| Formula | Space group | Method | Result |
|---|---|---|---|
| RuSi4P4 | P1 | r2SCAN | volume of the conventional unit cell 151.4 Å³; number of formula units Z 1 |
| La8Ga15AsO36 | Cm | HSE06 | volume of the conventional unit cell 1603 Å³; number of atoms in the cell 120; volume per atom 13.36 Å³ |
| Nb2MoTe4Se2 | R3m | r²SCAN+rVV10 | volume of the conventional unit cell (hexagonal axes) 677.4 Å³; number of formula units Z 3; volume per atom 25.09 Å³ |
| MgHgSe2 | I-42d | TM | volume of the conventional unit cell 439.4 Å³; number of formula units Z 4 |
| Rb3GdV2O8 | P-3m1 | PBE | volume of the conventional unit cell (Z = 1) 258.7 Å³; volume per atom 18.48 Å³ |
| ScNbMn2 | P4/mmm | PBEsol | volume of the conventional unit cell (Z = 1) 58.43 Å³ |
| Ga3AlP4 | P-4m2 | GFN1-xTB (tight binding) | volume of the conventional unit cell (8 atoms) 177.9 Å³; volume per atom 22.24 Å³ |
| MoW3Pt4 | Fmm2 | r2SCAN | volume of the conventional unit cell (32 atoms) 488.8 Å³ |
| CsErTe2 | P63/mmc | r²SCAN+rVV10 | volume of the conventional unit cell (8 atoms) 305.1 Å³; volume per atom 38.14 Å³ |
| Ca2Ag3In2 | C2/m | PET-MAD-S 1.6 (machine-learned potential) | volume of the conventional unit cell (Z = 2) 335.9 Å³ |
| Bi2SeI | R-3m | r²SCAN+rVV10 | volume of the conventional unit cell (hexagonal axes) 849.6 Å³; number of formula units Z 6 |
| SrMgAl3 | I-4m2 | r2SCAN | volume of the conventional unit cell (10 atoms) 235.8 Å³ |
| LiFeInWO6 | P1 | r²SCAN+U | volume of the conventional unit cell (Z = 1) 110.9 Å³; volume per atom 11.09 Å³ |
| RbCsAg3AuP2 | Cm | r2SCAN | volume of the conventional unit cell (Z = 2) 516.3 Å³ |
| RbBa2TaO5 | Immm | PBEsol | volume of the conventional unit cell (18 atoms) 314.3 Å³ |
| V2NiSi | P4/mmm | HSE06 | volume of the conventional unit cell 47.74 Å³; number of formula units Z 1; volume per atom 11.93 Å³ |